First-principles data

compound  symmetry  functional  remark  result
Cu2Al2SeS3  C2  r2SCAN+rVV10  -  unit cell volume 302.7 Å³; number of atoms in the cell 16
Sr3Lu4O9  P2/m  r2SCAN0  -  conventional cell volume 289.9 Å³; number of formula units Z 1
MoH2  Fm-3m  r2SCAN  -  unit cell volume 85.20 Å³; number of atoms in the cell 12
Nb3Fe3Ni3In2Ga  Imm2  r2SCAN  -  volume of the unit cell 341.8 Å³; number of atoms in the cell 24
CsCuSc2S4  P2/m  r2SCAN+rVV10  -  volume of the unit cell (16 atoms) 345.1 Å³
MnSiGe  Fmm2  r2SCAN  -  cell volume (Z = 4) 150.6 Å³
Zn2SeTe  R3m  Stillinger-Weber (force field)  -  conventional cell volume (hexagonal axes) 307.7 Å³; number of formula units Z 3
Nb2Fe  I4/mcm  HSE06  -  volume of the unit cell (12 atoms) 184.0 Å³; volume per atom 15.33 Å³
Sc5Ru4Pt  P4/mmm  PBEsol  -  unit cell volume 161.1 Å³; number of formula units Z 1
antiperovskite Ca3PbO  Pm-3m  PBE+D3  doubtful  conventional cell volume 112.9 Å³; number of atoms in the cell 5
Ir2RhCo4Ni  P4/mmm  MACE-MPA-0 (machine-learned potential)  -  unit cell volume 99.60 Å³; number of atoms in the cell 8; volume per atom 12.45 Å³
Ti6MoWGe4  C2/m  r2SCAN  -  volume of the conventional unit cell (24 atoms) 371.8 Å³; volume per atom 15.49 Å³
CdZn4S4Se  R3m  r2SCAN  -  unit cell volume (hexagonal axes) 636.5 Å³; number of atoms in the cell 30
D019 MoRh3  P63/mmc  SevenNet-0 (machine-learned potential)  -  unit cell volume 115.8 Å³; number of atoms in the cell 8; volume per atom 14.48 Å³
Pt2CuAl  P4/mmm  r2SCAN  -  conventional cell volume 55.06 Å³; number of formula units Z 1; volume per atom 13.76 Å³
L12 VPd3  -  PBEsol  -  volume of the unit cell 56.53 Å³; number of atoms in the cell 4